First-principles data

compound	symmetry	method	result
Pb2ZnF6	I4/mmm	r2SCAN+rVV10	unit cell volume 242.6 Å³; number of formula units Z 2; volume per atom 13.48 Å³
Pt4Si3Ge	Pm	MS-B86bl	unit cell volume (8 atoms) 121.8 Å³
K4ZnS3	Cm	r2SCAN	volume of the unit cell 489.8 Å³; number of atoms in the cell 16
Cd2Sn2S3Se	Cm	HSE06	unit cell volume 405.4 Å³; number of formula units Z 2